Computed values

WSb₂O₆ (Fmm2) by r²SCAN+rVV10 => cell volume 496.1 Å³, number of atoms in the cell 36